{"compound": "SrY₃Mg₄ intermetallic", "space_group": "#123", "method": "PBEsol", "unit cell volume [Å³]": 226.8, "number of atoms in the cell": 8, "volume per atom [Å³]": 28.35}